First-principles data

BaMgAgSb₂ (space group #119) was studied in r²SCAN+rVV10, where its small-sphere absorption in water over the 400–700 nm range equals 10 μm²/μm³ and its small-sphere absorption in water over the 700–1350 nm range equals 6.5 μm²/μm³.
Within DFT (r2SCAN), TaNi₄B₂ (space group #65) is found to have a small-sphere absorption in water over the 400–700 nm range of 16 μm²/μm³ and a small-sphere absorption in water over the 700–1350 nm range of 4.2 μm²/μm³.